Calculations on Cs5LiS6 [Amm2] with SevenNet-0+D3(BJ) (machine-learned potential) (remark: doubtful: it relaxed to a cell whose proportions differ from the given one's by over 8%) yield a unit cell volume (24 atoms) of 833.9 Å³. With PET-OMat-S (machine-learned potential), we obtain for PbSnS2 [R-3m] a volume of the conventional unit cell (hexagonal axes, 24 atoms) of 624.1 Å³.